Computed values

According to GGA-PBEsol, Sr$_2$Ti$_2$Sb$_2$OF$_2$ (I4/mmm, #139) has a conventional cell volume (18 atoms) of 343.7 Å³.

At the r²SCAN level, Ba$_2$STe (R$\bar{3}$m, #166) shows a unit cell volume (hexagonal axes) of 458.5 Å³ and a number of formula units Z of 3.

According to r²SCAN, Ce3SiN5 (I4/mcm) has a cell volume of 478.4 Å³, a number of atoms in the cell of 36 and a volume per atom of 13.29 Å³.

According to TM, sulvanite-type copper vanadium telluride has a cell volume V (Z = 1) of 193.5 Å³.